Computed values

| compound | space group | functional | volume of the unit cell [Å³] | number of formula units Z |
|---|---|---|---|---|
| Mg3Pt5B | P-62m | r2SCAN | 131.2 | 1 |